Calculated properties

According to DFT (PBEsol), rutile PtO2 (P42/mnm) has a unit cell volume (Z = 2) of 65.43 Å³ and a volume per atom of 10.91 Å³.
According to PET-OMAD-S (machine-learned potential), Pt2 Si1 Sn1 Ti2 (No. 115) has a unit cell volume of 107.9 Å³ and a number of formula units Z of 1.
At the r2SCAN+D3(BJ)-ATM level, Al1 Ga3 N4 (No. 160) shows a unit cell volume (hexagonal axes) of 265.6 Å³ and a number of formula units Z of 3.
According to SevenNet-l3i5 (machine-learned potential), Al3GaSi2O10 (Pnn2) has a unit cell volume of 360.6 Å³ and a number of formula units Z of 2.
At the vdW-DF2 level, dizinc stannate (No. 55) shows a unit cell volume of 178.4 Å³, a number of formula units Z of 2 and a volume per atom of 12.74 Å³.
At the MACE-MPA-0 (machine-learned potential) level, Hf2MoTiO8 (Pm) (remark: not the ground state) shows a unit cell volume of 135.5 Å³ and a number of formula units Z of 1.
At the r2SCAN+rVV10 level, CdAlSbTe (Pca21) shows a unit cell volume of 505.1 Å³ and a number of atoms in the cell of 16.
According to r2SCAN meta-GGA, Be1 Cd6 S3 Te4 (No. 160) has a unit cell volume (hexagonal axes) of 1220 Å³ and a number of formula units Z of 3.
At the DFT-LDA level, niobium monoarsenide (No. 109) shows a unit cell volume of 135.1 Å³ and a number of atoms in the cell of 8.
According to DFT-LDA, ZnGeO2 (P4/nmm) has a unit cell volume of 101.4 Å³ and a number of atoms in the cell of 8.
At the r2SCAN meta-GGA level, β-TiCu3 shows a unit cell volume of 101.2 Å³ and a number of formula units Z of 2.
At the PET-MAD-S 1.6 (machine-learned potential) level, Ge1 Mo1 Si3 Ti3 (No. 6) shows a unit cell volume of 121.2 Å³, a number of formula units Z of 1 and a volume per atom of 15.15 Å³.
According to r2SCAN meta-GGA, silver vanadium trioxide (No. 26) has a unit cell volume of 128.2 Å³ and a number of atoms in the cell of 10.
According to r2SCAN+rVV10, GeBi2S2Te2 (I-4m2) has a unit cell volume of 411.4 Å³ and a number of atoms in the cell of 14.
At the r2SCAN meta-GGA level, Mn1 Ru1 Si1 (No. 62) shows a unit cell volume (Z = 4) of 168.1 Å³.
According to HSE06 hybrid DFT, Na6TeSeH2 (Fm-3m) has a unit cell volume of 792.7 Å³ and a number of atoms in the cell of 40.